{"formula": "Zn2Hf(CN2)N2", "sg": "P-3m1", "xc": "r²SCAN", "total spin moment per formula unit [μB]": 0.00}
{"formula": "Fe7Pd", "sg": "Im-3m", "xc": "LAK", "total spin moment per formula unit [μB]": 20.37}
{"formula": "MgAs2", "sg": "I4122", "xc": "r²SCAN+rVV10", "total spin moment per formula unit [μB]": 0.00}
{"formula": "Nd2Sc13Hf15N30", "sg": "C2/m", "xc": "r²SCAN", "remark": "4f moments left out", "total spin moment per formula unit [μB]": 0.00}
{"formula": "Pb2RuSnO6", "sg": "P4/mmm", "xc": "GGA-PBEsol", "remark": "another spin order may be lower", "total spin moment per formula unit [μB]": 1.16}
{"formula": "CaZnSi2P4", "sg": "I-4", "xc": "r²SCAN", "total spin moment per formula unit [μB]": 0.00}
{"formula": "CrAu2", "sg": "P63/mmc", "xc": "GGA-PBEsol", "remark": "not the ground state", "total spin moment per formula unit [μB]": 3.76}
{"formula": "Zr2Fe3Si", "sg": "P63/mmc", "xc": "N12", "total spin moment per formula unit [μB]": 3.85}
{"formula": "NbMnFe2Sn8", "sg": "P422", "xc": "r²SCAN+rVV10", "total spin moment per formula unit [μB]": 7.07}
{"formula": "SrMn3Al9", "sg": "C2/m", "xc": "r²SCAN", "total spin moment per formula unit [μB]": 0.00}
{"formula": "LiCd2AuS4", "sg": "Cmmm", "xc": "r²SCAN", "total spin moment per formula unit [μB]": 0.00}
{"formula": "CaMnF6", "sg": "P312", "xc": "PBEsol+SOC", "remark": "another spin order may be lower", "total spin moment per formula unit [μB]": 3.00}
{"formula": "KGe2H", "sg": "P3m1", "xc": "r²SCAN", "total spin moment per formula unit [μB]": 0.00}
{"formula": "BaSrMn3As4", "sg": "Amm2", "xc": "r²SCAN", "total spin moment per formula unit [μB]": 0.00}
{"formula": "HfTi3As2", "sg": "I4mm", "xc": "r²SCAN", "total spin moment per formula unit [μB]": 0.00}
{"formula": "PbCu16Zn8Si7Te16S16", "sg": "P2", "xc": "r²SCANh", "total spin moment per formula unit [μB]": 0.00}
{"formula": "HfZrTiMnAl3", "sg": "P3m1", "xc": "r²SCAN", "remark": "doubtful; another spin order may be lower", "total spin moment per formula unit [μB]": 2.16}
{"formula": "Fe8Ga2Si", "sg": "C2/m", "xc": "r²SCAN", "total spin moment per formula unit [μB]": 20.28}
{"formula": "Ba3Ti3O6(BO3)2", "sg": "P-62m", "xc": "r²SCAN+rVV10", "total spin moment per formula unit [μB]": 0.00}
{"formula": "Mg2ZnS3", "sg": "I-4m2", "xc": "HSE06", "total spin moment per formula unit [μB]": 0.00}
{"formula": "Zr3Cr3Si5Sn", "sg": "Immm", "xc": "GGA-PBE", "total spin moment per formula unit [μB]": 0.00}
{"formula": "AuIn7Nb8F48", "sg": "R-3", "xc": "r²SCAN", "total spin moment per formula unit [μB]": 0.00}
{"formula": "In3BO3", "sg": "P63/m", "xc": "r²SCAN", "total spin moment per formula unit [μB]": 0.00}
{"formula": "YFeI", "sg": "P63/mmc", "xc": "r²SCAN+rVV10", "remark": "the magnetic order is undecided", "total spin moment per formula unit [μB]": 1.19}